{"compound": "3C-carborundum(110) slab", "method": "r2SCAN+rVV10", "surface IP [eV]": 5.70, "experiment": "SiC (cubic, F-43m): surface ionisation energy 7 eV (photoemission threshold)"}
{"compound": "Sr2CuO2(CO3)", "space_group": "I4/m", "system": "(101) facet, outermost layer Cu2O2, subsurface O, from the bulk band edges", "method": "r²SCAN", "surface IP [eV]": 4.81}
{"compound": "Ba2Cu(OH)6 (barium hexahydroxocuprate(II))", "space_group": "P21/c", "system": "(010) facet, outermost layer H, subsurface a half-occupied layer of O4H2 and BaH, from the bulk band edges", "method": "HSE", "surface IP [eV]": 5.88}
{"compound": "Cs3In2Br9", "space_group": "P63/mmc", "system": "(10-11) surface, ending in Br (out of CsBr) over Cs (out of CsBr) and Cs2Br6, from the bulk band edges", "method": "r2SCAN+rVV10", "surface IP [eV]": 6.45}
{"compound": "SnGeS4", "system": "two-dimensional structure", "method": "HSE", "IP [eV]": 7.15}
{"compound": "PBr5 (phosphorus(V) bromide)", "space_group": "Pbcm", "system": "(010) facet, 8.8 Å slab", "method": "WC", "surface IP [eV]": 5.83}
{"compound": "Cu3PO4 (cuprous phosphate)", "space_group": "P-3m1", "system": "(10-12) facet, outermost layer 2 Cu (out of Cu2O2), subsurface O, 2 O (out of Cu2O2) and Cu, from the bulk band edges", "method": "r²SCAN", "surface IP [eV]": 5.22}
{"compound": "kesterite Cu2BeSnSe4(103) slab", "system": "outermost layer Se, subsurface Be, from the bulk band edges", "method": "HSE", "surface IP [eV]": 5.70}
{"compound": "KV4S8(0001) slab", "space_group": "P-6m2", "method": "r²SCAN", "surface IP [eV]": 2.92}
{"compound": "BaNi2(AsO4)2(01-12) slab", "space_group": "R-3", "system": "outermost layer O, subsurface Ni, from the bulk band edges", "method": "HSE", "surface IP [eV]": 7.66}
{"compound": "Ga2GeSe", "space_group": "I-42d", "system": "(110) surface, 8.1 Å film", "method": "vdW-DF-cx", "surface IP [eV]": 4.75}
{"compound": "Li2Cu2TeO6", "space_group": "C2/m", "system": "(10-1) surface, ending in O over 2 O, from the bulk band edges", "method": "r²SCAN", "surface IP [eV]": 6.08}
{"compound": "PtGeTe(010) slab", "space_group": "Pca21", "system": "18.9 Å slab", "method": "HISS", "surface IP [eV]": 5.44}
{"compound": "LaYN2(110) slab", "space_group": "Pna21", "method": "r²SCAN", "surface IP [eV]": 2.60}
{"compound": "K2CdPb", "space_group": "Cmcm", "system": "(001) surface, ending in Cd over K2Pb, from the bulk band edges", "method": "HSE", "surface IP [eV]": 3.23}
{"compound": "AgGaGeSe4(001) slab", "space_group": "I-4", "system": "outermost layer Ge, subsurface 2 Se, from the bulk band edges", "method": "r2SCAN+rVV10", "surface IP [eV]": 5.71}